First-principles data

PET-OMAD-S (machine-learned potential) run on Zr2Se [Cmcm] finished: cell volume = 253.3 Å³, number of atoms in the cell = 12, volume per atom = 21.11 Å³